DFT results

DFT-r2SCAN gives Hf5Rh2B12 (space group R-3m) a cell volume V (hexagonal axes) of 567.7 Å³ and a number of formula units Z of 3.